| Crystal | Symmetry | Theory | Remark | Result |
|---|---|---|---|---|
| hexagonal Rb₂OsNbO₆ | P6₃mc | r²SCAN | - | net magnetic moment μ 0.00 μB/atom |
| TaNiAl | Cmcm | r²SCAN | the magnetic order is undecided | maximum atomic magnetic moment μ_max 0.29 μB; net magnetization 0.00 T; magnitude of the spin polarisation of the Fermi-level density of states 0.0 %; energy of the lowest non-ferromagnetic order relative to the ferromagnetic state -3 meV per magnetic atom |
| monoclinic TiPtS₄ | P2/m | LDA | - | calculated minimum direct band gap 0.418 eV |
| K3Mn4F12 | P4/mmm | r²SCAN+U | - | mass density 3.38 g/cm³; decomposition energy ΔEd (compound minus competing phases) 0 meV atom⁻¹; electronic DOS g(EF) 0.15 per eV per atom |